First-principles data

Q: What does LAK give for HfTi2S2Se4 (P3m1)?
A: The theoretical electronic band gap is 0.0 eV.